Calculated properties

Q: What does DFT-r2SCAN give for delafossite LaCuO2 (R-3m)?
A: The unit cell volume (hexagonal axes) is 217.1 Å³ and the number of atoms in the cell is 12.

Q: What does DFT-r2SCAN give for Zn5Mg6Sr3 (Pmmn)?
A: The unit cell volume is 672.8 Å³, the number of formula units Z is 2 and the volume per atom is 24.03 Å³.